First-principles data

r2SCAN+U+rVV10 predicts that BiCuNi2O6 [R3] has a density of 7.56 g/cm³.

r2SCAN+rVV10 predicts that (BF3)(PF3) [P21] has a density of 2.30 g/cm³, an energy above competing phases of 21 meV/atom and a cohesive energy of 4.65 eV/atom.

DFT-r2SCAN predicts that a-W40Ni25Si10P25 (remark: a learned potential made the glass) has a density of 12.0 g/cm³.

DFT-r2SCAN gives MnFe [Pmmn] a density of 7.32 g/cm³, an energy above competing phases of 48 meV/atom, a cohesive energy of 3.90 eV/atom and a states at Fermi level of 0.41 per eV per atom.

DFT-r2SCAN gives HfAs [P213] a density of 11.34 g/cm³, an energy above competing phases of 191 meV/atom, a cohesive energy of 5.58 eV/atom and a states at Fermi level of 0.38 per eV per atom.

DFT-r2SCAN predicts that LiMnTe2 [Fd-3m] has a density of 5.49 g/cm³, an energy above competing phases of 45 meV/atom, a cohesive energy of 3.04 eV/atom and a states at Fermi level of 0.39 per eV per atom.

DFT-r2SCAN gives NaScSe2 [R-3m] a density of 4.10 g/cm³, an energy above competing phases of -138 meV/atom and a cohesive energy of 4.39 eV/atom.

DFT-r2SCAN predicts that KPt2Ge5 [I4/mcm] has a density of 6.72 g/cm³, a cohesive energy of 4.00 eV/atom and a states at Fermi level of 0.311 per eV per atom.